formula & theory & remark & result \\
\hline
R3m BaTiO$_3$(11-20) on top of Ibam SiSe$_2$(010) & r²SCAN+rVV10 & - & work of separation W$_{sep}$ 0.28 J m-2; minimum distance across the interface d$_{min}$ 2.83 Å; dipole-induced potential shift at the interface 0.07 eV \\
P6/mmm SrAg$_5$(10-10) on top of P6/mmm NbAu$_2$(10-10) & r²SCAN+rVV10 & - & work of separation W$_{sep}$ 2.88 J m-2; minimum distance across the interface d$_{min}$ 2.81 Å; work function of the film minus that of the substrate 0.100 eV \\
F-43m GaAs(110) on top of F-43m AlAs(110) & r²SCAN+rVV10 & - & ideal work of separation 1.83 J m-2; closest atomic contact across the interface 2.45 Å; dipole-induced energy shift at the interface 0.08 eV \\
I4/mmm In(101) on top of I4/mmm Pa(110) & r²SCAN+rVV10 & - & work of separation W$_{sep}$ 2.48 J m-2; minimum distance across the interface d$_{min}$ 3.33 Å; work function of the film minus that of the substrate 0.235 eV \\
Fm-3m PbS(100) on top of P2$_1$2$_1$2$_1$ BaGeO$_3$(001) & r²SCAN+rVV10 & - & work of separation W$_{sep}$ 0.481 J m-2; minimum distance across the interface d$_{min}$ 2.46 Å; dipole-induced potential shift at the interface 1.00 eV \\
Cu(111)/Zr-terminated Zr$_2$SnC(0001) interface & r²SCAN+rVV10 & - & work of separation W$_{sep}$ 3.89 J m-2; work of adhesion (limited to the metal's work of cohesion) 3.71 J m-2; contact angle 0 deg; interfacial spacing d 2.38 Å \\
Pnma YF$_3$(111) on top of F-43m CdTe(110) & r²SCAN+rVV10 & - & work of separation W$_{sep}$ 0.54 J m-2; minimum distance across the interface d$_{min}$ 2.29 Å; dipole-induced potential shift at the interface -0.72 eV \\
P-4m2 AlGaAs$_2$(112) [zincblende (110)] on top of I-42d ZnSnP$_2$(110), fit 3 & r²SCAN+rVV10 & - & ideal work of separation 1.89 J m-2; closest atomic contact across the interface 2.35 Å; dipole-induced energy shift at the interface -0.06 eV \\
R3c LiTaO$_3$(11-20) on top of R-3c Ba$_3$W$_2$O$_9$(11-20) & r²SCAN+rVV10 & - & work of separation W$_{sep}$ 0.755 J m-2; minimum distance across the interface d$_{min}$ 1.97 Å; dipole-induced potential shift at the interface 2.14 eV \\
P63/mmc Cd(0001) on Imma BaAg2(011) & r²SCAN+rVV10 & - & work of separation W$_{sep}$ 1.17 J m-2; minimum distance across the interface d$_{min}$ 2.80 Å; work function of the film minus that of the substrate 1.62 eV \\
R-3m RbSmS$_2$(10-14) on top of Imma Zn$_2$SnO$_4$(001) [spinel (100)] & r²SCAN+rVV10 & - & work of separation W$_{sep}$ 1.24 J m-2; minimum distance across the interface d$_{min}$ 2.21 Å; dipole-induced potential shift at the interface -0.385 eV \\
P-62m Pd$_2$Si(10-10) on top of Fm-3m SrS(100) & r²SCAN+rVV10 & this method failed a lab check: work of separation & work of separation W$_{sep}$ 1.01 J m-2 \\
F-43m AlAs(110) on top of P-4m2 InGaP$_2$(112) [zincblende (110)] & r²SCAN+rVV10 & - & ideal work of separation 1.94 J m-2; closest atomic contact across the interface 2.36 Å; dipole-induced energy shift at the interface -0.02 eV \\
Fm-3m NaF(100) on Immm Na2PtO2(010) & r²SCAN+rVV10 & - & work of separation W$_{sep}$ 0.815 J m-2; minimum distance across the interface d$_{min}$ 2.29 Å; dipole-induced potential shift at the interface -0.802 eV \\
Pm-3m BaZrO$_3$(110) on top of R-3m NaInSe$_2$(10-14) & r²SCAN+rVV10 & - & work of separation W$_{sep}$ 0.701 J m-2; minimum distance across the interface d$_{min}$ 2.16 Å; dipole-induced potential shift at the interface -0.586 eV \\
Fm-3m Cu(100) on top of Cmcm ScGe(111) & r²SCAN+rVV10 & - & work of separation W$_{sep}$ 2.37 J m-2; minimum distance across the interface d$_{min}$ 2.31 Å; work function of the film minus that of the substrate 0.465 eV \\